Calculated properties

When Al1 Fe4 Ta2 V1 (P4/mmm) is calculated with r2SCAN meta-GGA, the B_0 is 189 GPa.